Simulation summary

1. ZnGaAl2 (No. 123): vdW-DF-cx volume 16.2 Å3/atom